At the r²SCAN level, the cubic intermetallic Co₃Ga (1 1 1) surface (Fm3̄m, No. 225) (top layer a half-occupied layer of Ga, then Co) shows a work function Φ of 4.65 eV.